Computed values

Compound & Symmetry & System & experimental value & Theory & Remark & Result \\
\hline
I4/mcm FeSn2(110) on P-31m SrSb2O6(11-20) & - & - & - & r²SCAN+rVV10 & this method failed a lab check: work of separation & work of separation 1.82 J/m² \\
CuCaBa$_{2}$Sb$_{2}$F$_{14}$ & C2/c, #15 & - & - & r²SCAN+U & - & field gradient Vzz (Ba) -8.77 ×10²¹ V/m²; field gradient's asymmetry (Ba) 0.75; quadrupole coupling size (Ba) 50.1 MHz; highest NQR line (Ba) 27.3 MHz; field gradient Vzz (Ca) -2.33 ×10²¹ V/m²; field gradient's asymmetry (Ca) 0.69 \\
SiBO$_{x}$N$_{y}$ glass (Si:B = 54:46, O:N = 61:39) & - & - & - & r²SCAN+rVV10 & a learned potential made the glass & density 2.308 g/cm³; Young's modulus 93.132 GPa; mean coordination of the cations 3.510; mean bond length 1.573 Å; formation energy -1.994 eV/atom \\
HfCdO$_{3}$ & R-3, #148 & - & - & N12-SX & - & computed smallest direct gap 4.942 eV \\
CsV2I6 & P-31m & - & - & r2SCAN & - & density 4.10 g/cm³; cohesive energy 2.95 eV/atom; states at Fermi level 0.55 per eV per atom \\
RhCo$_{4}$Zr & F-43m, #216 & - & - & r2SCAN & - & plasma frequency 3.06 eV; rms Fermi velocity 2.93 ×10⁵ m/s; resistivity times mean free path 19.2 ×10⁻¹⁶ Ω m²; spin polarisation of current 63 % \\
InTi$_{2}$Hf$_{3}$ & Cmmm, #65 & - & - & r2SCAN & - & lattice constant a 4.347 Å; lattice constant b 13.33 Å; lattice constant c 4.219 Å; density 10.14 g/cm³; mean distance to the nearest neighbour 2.989 Å; shortest distance from Ti to its first shell of neighbours 2.969 Å \\
PtIrMo$_{6}$ & P4/mmm, #123 & - & - & PET-MAD-S 1.6 (machine-learned potential) & - & lowest optical phonon at the zone centre (negative if imaginary) 89.61 cm⁻¹ \\
Ru$_{2}$Ge$_{3}$ & P-4c2, #116 & at the r2SCAN geometry & band gap = 0.34 eV (tetragonal (high-temperature), high-temperature phase, from resistivity, resistivity vs temperature) & LC-ωPBE & - & computed band gap 4.71 eV \\
Ba$_{2}$Zn$_{2}$GeSn & P-6m2, #187 & - & - & PBEsol & - & volume 28.7 Å³/atom \\
CeTe2Se & Cmcm & - & - & r²SCAN+rVV10 & - & energy of formation -1.35 eV/atom \\
ZnPt$_{5}$P(100) slab & P4/mmm, #123 & half a plane of Pt$_{2}$Zn termination above Pt$_{3}$P & - & r2SCAN & - & work function 5.01 eV \\
ZrHf$_{3}$O$_{8}$ & P-1, #2 & native zirconium interstitial & - & r²SCAN with HSE06 band edges & further charges may be stable & unpaired electrons (charge +4) 0.00; unpaired electrons (charge +3) 1; unpaired electrons (charge +2) 0.00; unpaired electrons (charge +1) 1; unpaired electrons (charge 0) 0.00; unpaired electrons (charge -2) 0.00 \\
ZnLiAsO$_{4}$ & I-4, #82 & in the LiZnPO$_{4}$ lattice & - & HSE06 & without LO-TO splitting & top optical phonon 860 cm-1 \\
B-type Gd$_{2}$Si$_{2}$O$_{7}$ & - & 600 K & - & r2SCAN & - & median free path (heat carriers) 3.4 nm; median speed (heat carriers) 2.0 km/s; median lifetime (heat carriers) 1.6 ps \\
ZnIr$_{2}$Hf & Fm-3m, #225 & - & - & SCAN & - & computed band gap 0.00 eV \\
GaRh$_{2}$Nb$_{2}$Sb & I-42d, #122 & mobile electrons & - & r²SCAN with spin–orbit coupling & The undoped crystal's own electrons and holes change the coefficient by 10 μV/K or more up to 10¹⁸ per cm³ at 600 K and up to 10¹⁹ at 900 K, and the second set's often at heavier doping and lower temperature too. Those values hang on the gap, and on giving electrons and holes the same relaxation time. HSE06 gives these bands a gap of 0.91 eV & Seebeck coefficient at 900 K (doping 1e+18 per cm³) -193 μV/K; Seebeck coefficient at 900 K (doping 1e+19 per cm³) -326 μV/K; Seebeck coefficient at 900 K (doping 1e+20 per cm³) -212 μV/K; Seebeck coefficient at 900 K (doping 1e+21 per cm³) -70 μV/K \\
Al$_{2}$MgSi$_{2}$ & P-3m1, #164 & - & - & r2SCAN & - & rms displacement along one axis at 0 K (Mg) 0.069 Å; rms displacement along one axis at 0 K (Al) 0.055 Å; rms displacement along one axis at 0 K (Si) 0.053 Å \\
BeBa$_{2}$SiO$_{2}$N$_{2}$ & C2, #5 & - & - & HSE06 & - & computed band gap 4.14 eV \\
Ba3Pt8Cu & R3m & - & - & r2SCAN & - & volume 20.3 Å³/atom \\
TiTaN & P31m, #157 & - & - & MACE-MPA-0 (machine-learned potential) & - & lowest optical phonon at the zone centre (negative if imaginary) 104.2 cm⁻¹ \\
Y2CTe & P63/mmc & - & - & r2SCAN & - & interband ε2 (0.5 eV) 0.42; interband ε2 (0.75 eV) 2.5; interband ε2 (1 eV) 6.2; interband ε2 (1.25 eV) 6.2; interband ε2 (1.5 eV) 6.9; interband ε2 (2 eV) 8.5 \\
Rh2TeO6 & P42/mnm & - & - & HSE06 & - & computed least direct gap 1.70 eV; computed band gap with spin-orbit coupling 1.50 eV \\
Fe$_{5}$CaAs$_{3}$ & P2$_{1}$/m, #11 & - & - & r2SCAN & - & states at the Fermi level 0.40 per eV per atom \\
Ni$_{5}$SrP$_{2}$(103) slab & Immm, #71 & - & - & r2SCAN & - & work function 3.80 eV \\
double perovskite NbNdBa$_{2}$O$_{6}$ & - & - & - & r2SCAN & - & distance to the next valence band 0.06 eV \\
ScYGe$_{2}$O$_{7}$ & C2, #5 & - & - & r2SCAN & - & refractive indices for light polarised (at θ = 15° from z and φ = 180° from x) 1.839; refractive indices for light polarised (along b) 1.862; refractive indices for light polarised (at θ = 75° from z and φ = 0° from x) 1.885 \\
SnC$_{7}$Si$_{4}$ & P1, #1 & - & - & GFN1-xTB (tight binding) & - & lowest optical phonon at the zone centre (negative if imaginary) 122.8 cm⁻¹ \\
Cu$_{2}$CsICl$_{2}$ & P2$_{1}$/m, #11 & - & - & HSE06 & - & computed least direct gap 3.59 eV; computed band gap with spin-orbit coupling 3.52 eV; computed least direct gap with spin-orbit coupling 3.52 eV \\
In$_{3}$Au$_{4}$Ge & Pmm2, #25 & - & - & r2SCAN & - & reflectance (450 nm) 77 %; reflectance (550 nm) 78 %; reflectance (633 nm) 79 %; reflectance (650 nm) 79 % \\
YPt2Ge & Cmcm & - & - & r2SCAN & - & bulk modulus 157 GPa \\
2H-WSe2 & P63/mmc & interstitial Si & - & r²SCAN+rVV10 with HSE06 band edges & further charges may be stable & unpaired electrons (charge +2) 0.00; unpaired electrons (charge 0) 0.00; unpaired electrons (charge -1) 1; unpaired electrons (charge -2) 0.00 \\